Computed values

Within DFT (r2SCAN), monoclinic Zn₃TeO₆ (zinc orthotellurate) (space group C2, No. 5) is found to have a net magnetic moment of 0.00 μB per formula unit.

tetragonal Ni₂CoGa (space group I4/mmm, No. 139) was studied in DFT (r2SCAN), where its net magnetic moment equals 2.23 μB per formula unit.

rhombohedral Fe₄Be₂₃B₄ (space group R3̄m, No. 166) was studied in DFT (r2SCAN) (remark: the magnetic order is undecided), where its net magnetic moment equals 1.06 μB per formula unit.

Within HSEsol, monoclinic YSc₇In₈Se₁₆ (space group C2/m, No. 12) is found to have a net magnetic moment of 0.00 μB per formula unit.